Simulation summary

r2SCAN meta-GGA predicts that SrMg3Ga2 (C2/m) has a states at the Fermi level per eV per atom of its element (Sr 4d) of 0.37, a states at the Fermi level per eV per atom of its element (Ga 4s) of 0.023 and a states at the Fermi level per eV per atom of its element (Ga 4p) of 0.63.